Simulation summary

Compound & Symmetry & Functional & Result \\
\hline
FeS & P6$_{3}$/mmc & HSE06 & volume of the unit cell (Z = 2) 52.36 Å³ \\
Fe2AlSi2 & P-3m1 & PBEsol & volume of the unit cell 61.05 Å³; number of atoms in the cell 5; volume per atom 12.21 Å³ \\
Pb$_{3}$S$_{2}$Se & P-3m1 & PBE & volume of the unit cell (Z = 1) 167.6 Å³ \\
AlScIn$_{2}$N$_{4}$ & Cm & r2SCAN & volume of the unit cell 181.0 Å³; number of formula units Z 2 \\
ordered Sr$_{0.5}$Ca$_{0.5}$F$_{2}$ & R-3m & PBE+D3(BJ) & volume of the unit cell (hexagonal axes) 272.9 Å³; number of atoms in the cell 18 \\
C$_{17}$Fe$_{5}$PdO$_{16}$ & P-1 & PET-OMat-S+D3(BJ) (machine-learned potential) & volume of the unit cell 1174 Å³; number of formula units Z 2; volume per atom 15.05 Å³ \\
InGaN2 & R-3m & PBE & volume of the unit cell (hexagonal axes, 12 atoms) 136.4 Å³ \\
NiAgCu$_{2}$ & P4mm & EAM (force field) & volume of the unit cell (Z = 1) 53.35 Å³; volume per atom 13.34 Å³ \\